Simulation summary

DFT (r2SCAN) predicts that TlSbTe2 [R-3m] has a lowest antisite pair formation energy of 0.89 eV.
DFT (r2SCAN) gives Tl₇Pu [No. 225] a mass density of 12.10 g/cm3, a ΔE vs. competing phases of 24 meV per atom, a cohesive energy per atom of 2.31 eV per atom and a DOS at the Fermi level of 0.84 per eV per atom.
r2SCAN+rVV10 predicts that ZnPtSrBa [No. 160] has an incompressibility of 25 GPa.
revTPSS predicts that Mo₂NbTa [No. 6] has an electronic density of states near the Fermi level (within about 0.2 eV) of 0.661 states/eV per atom and a Fermi velocity averaged over the Fermi surface of 6.036 10⁵ m/s.
r2SCAN+rVV10 predicts that NaLaP2Se6 [P-1] has a sodium electric field gradient (Vzz) of 0.75 ×10²¹ V/m², an EFG asymmetry parameter η at the Na site of 0.73, a magnitude of CQ(Na) of 1.88 MHz, a highest NQR transition frequency for Na of 1.02 MHz, a lanthanum electric field gradient (Vzz) of 3.10 ×10²¹ V/m² and an EFG asymmetry parameter η at the La site of 0.86.
DFT (r2SCAN) predicts that RuMo₅Nb₆ [No. 71] has a shear modulus of 94 GPa and a Young's modulus of 247 GPa.
r2SCAN+D3(BJ) predicts that GaCdCuS₃ [No. 9] (P1 order with 71% unlike pairs) (remark: doubtful) has a hole conductivity effective mass (directional harmonic mean) of 0.423 m_e.
hybrid DFT (HSE06) predicts that a N-for-Sb substitution (N_Sb) in aluminum antimonide (AlSb) has a charge-state transition level (-/0) referenced to the VBM of 1.37 eV, a charge-state transition level (-/0) under the CBM of 0.39 eV, a charge-state transition level (2-/-) referenced to the VBM of 1.70 eV and a charge-state transition level (2-/-) under the CBM of 0.06 eV.
DFT (r2SCAN) predicts that Pt₃YB [No. 11] has a plasma frequency ωp of 3.32 eV, a root-mean-square Fermi velocity of 5.28 ×10⁵ m/s, a resistivity–mean free path product (ρλ) of 25.6 ×10⁻¹⁶ Ω m², a lowest free-carrier plasma energy of 2.10 eV, an ωp,max of 4.12 eV and a resistivity–mean free path product along the best axis of 17.8 ×10⁻¹⁶ Ω m².
DFT (r2SCAN) gives the 151Eu Mössbauer spectrum of Ir₂EuBa₃O₉ [No. 15] a Eu IS vs. EuF₃ of 0.6 mm/s.
r2SCAN+rVV10 predicts that PrKS₂ [No. 166] (at 300 K) has a κph ∥ a of 5.3 W m-1 K-1, a b-axis lattice thermal conductivity of 5.3 W m-1 K-1 and a lattice thermal conductivity κl in the c direction of 2.5 W m-1 K-1.
r2SCAN with HSE06 band edges predicts that the W vacancy (V_W) in tungsten trioxide (WO₃) [No. 14] has an unpaired electron number in the q = +2 state of 0.00, an unpaired electron number in the q = +1 state of 1, an unpaired electron number in the q = 0 state of 0.00, an unpaired electron number in the q = -2 state of 2 and an unpaired electron number in the q = -6 state of 0.00.